First-principles data

| Formula | Space group | Method | Remark | Result |
|---|---|---|---|---|
| Sn2WHfO8 | Pmmm, No. 47 | MACE-MPA-0 (machine-learned potential) | - | unit cell volume (Z = 1) 152.2 Å³; volume per atom 12.69 Å³ |
| Cu2NiMo2Ru3 | C222, No. 21 | PET-OMat-S (machine-learned potential) | - | unit cell volume 215.0 Å³; number of atoms in the cell 16 |
| CuF3 | R-3c | r²SCAN | - | unit cell volume (hexagonal axes, Z = 6) 265.4 Å³; volume per atom 11.06 Å³ |
| LiTaO2 | P63/mmc | r²SCAN+rVV10 | - | unit cell volume (8 atoms) 76.80 Å³ |
| CuRuHf2 | Fm-3m, No. 225 | AM05 | - | unit cell volume 262.8 Å³; number of formula units Z 4 |
| CsAlSe2O6 | P63mc, No. 186 | GGA-PBE | - | unit cell volume 363.0 Å³; number of atoms in the cell 20 |
| Cd2Sn2SSe3 | P3m1 | r²SCAN | - | unit cell volume 253.1 Å³; number of formula units Z 1 |
| Ga4As3P | P-43m | GFN1-xTB (tight binding) | - | unit cell volume 188.8 Å³; number of formula units Z 1; volume per atom 23.59 Å³ |
| InGa3As4 | P-43m | r²SCAN | - | unit cell volume (8 atoms) 193.1 Å³ |
| CaSr2S3 | P-3m1, No. 164 | LDA | - | unit cell volume (Z = 1) 146.6 Å³; volume per atom 24.44 Å³ |
| tricalcium aluminate | I4/mmm, No. 139 | r²SCAN | - | unit cell volume 252.3 Å³; number of atoms in the cell 22; volume per atom 11.47 Å³ |
| BAl7N8 | Cm, No. 8 | GGA-PBEsol | - | unit cell volume 314.7 Å³; number of atoms in the cell 32; volume per atom 9.835 Å³ |
| Ga2MgGe | P4/mmm, No. 123 | OFR2 | doubtful: it relaxed to a cell whose proportions differ from the given one's by over 8% | unit cell volume 71.03 Å³; number of atoms in the cell 4 |
| Cd2HgCs3F9 | P-3m1, No. 164 | r²SCAN | - | unit cell volume 275.6 Å³; number of atoms in the cell 15 |
| MnNiF4 | Pmc21, No. 26 | r²SCAN+U | - | unit cell volume (12 atoms) 150.7 Å³ |
| BiSbAs2O10 | P-1, No. 2 | MACE-MPA-0 (machine-learned potential) | - | unit cell volume 206.2 Å³; number of formula units Z 1 |
| IrNiCe2 | P21/m, No. 11 | r²SCAN | - | unit cell volume (Z = 2) 169.4 Å³; volume per atom 21.17 Å³ |
| YScCl3 | C2/m | HSEsol | - | unit cell volume (20 atoms) 466.2 Å³ |
| krypton | Fm-3m, No. 225 | PBEsol+D3(BJ) | - | unit cell volume 182.6 Å³; number of atoms in the cell 4 |
| ReMgSrBaO6 | F-43m, No. 216 | GGA-PBE | - | unit cell volume 527.5 Å³; number of formula units Z 4 |
| Sc6Se5 | C2/m, No. 12 | GAM | - | unit cell volume (Z = 2) 482.7 Å³; volume per atom 21.94 Å³ |
| ZrNbSe2Te2 | C2/m, No. 12 | optB88-vdW | - | unit cell volume (12 atoms) 329.6 Å³; volume per atom 27.46 Å³ |
| Fe2CeBa2O6 | R-3m, No. 166 | r²SCAN+U | - | unit cell volume (hexagonal axes) 564.6 Å³; number of atoms in the cell 33 |
| ZnCd2S3 | I-4m2, No. 119 | GGA-PBE | - | unit cell volume (12 atoms) 286.8 Å³ |